Calculated properties

PtRu2W (space group P4/mmm) by r²SCAN -> states at the Fermi level 0.40 per eV per atom
GaVO4 (space group C2/m), V vacancy by r2SCAN with HSE06 band edges -> transition level above valence band (+3/+2) 0.51 eV, transition level below conduction band (+3/+2) 3.20 eV, transition level above valence band (0/-1) 1.68 eV, transition level below conduction band (0/-1) 2.03 eV, transition level above valence band (-4/-5) 2.65 eV, transition level below conduction band (-4/-5) 1.06 eV
CsTb2Ag3Se5 (space group Cmcm) by r2SCAN+rVV10 -> shear modulus 23 GPa, Young's modulus 61 GPa
NiP2Ti (space group Pnma) by r²SCAN -> field gradient Vzz (Ti) -1.02 ×10²¹ V/m², field gradient's asymmetry (Ti) 0.97, quadrupole coupling size (Ti) 6.08 MHz, highest NQR line (Ti) 1.17 MHz, field gradient Vzz (Ni) 2.75 ×10²¹ V/m², field gradient's asymmetry (Ni) 0.89
monolayer MoSSe (Se side down) on Nb(110) by r2SCAN+rVV10 -> unrelaxed work of separation 1.70 J/m², spacing 2.40 Å, work function of the contact 4.72 eV, change of vacuum level on adding the sheet 0.450 eV
CsCuNd2Se4 (space group Cmcm) by r2SCAN+rVV10 (remark: 4f levels left out) -> energy above hull 0.0 meV/atom, density 5.80 g/cm³
BaInPRu (space group P4/nmm) by r2SCAN+rVV10 -> mean Bader charge (Ba) 1.23 e, mean Bader charge (Ru) -0.15 e, mean Bader charge (In) -0.40 e, mean Bader charge (P) -0.68 e
Be2CoNi (space group Fm-3m) by r²SCAN -> volume 8.5 Å³ per atom
YBi(PO4)2 (space group I-4m2), Zr on Y's site, in the growth that favours it most by r2SCAN with HSE06 band edges -> formation energy with Fermi level at valence band top (charge +1) -2.37 eV, formation energy with Fermi level at valence band top (charge 0) 2.10 eV
In2SnSbTe4 (space group P2/m) by r2SCAN+rVV10 -> electrons per atom (filled shells, Sb 5s) 1.9, band centre from the Fermi level (filled shells, Sb 5s) -9.13 eV, electrons per atom (filled shells, Sb 5p) 2.8, band centre from the Fermi level (filled shells, Sb 5p) -3.74 eV, electrons per atom (filled shells, Te 5s) 1.8, band centre from the Fermi level (filled shells, Te 5s) -11.57 eV
Sr2Cu4InSn3 (space group P-4m2) by r²SCAN -> absorption of a small sphere in water (400 to 700 nm) 25 μm²/μm³, absorption of a small sphere in water (700 to 1350 nm) 6.0 μm²/μm³
Ag3Br6I2Mo (space group C2/m) by HSE06 -> calculated band gap 0.00 eV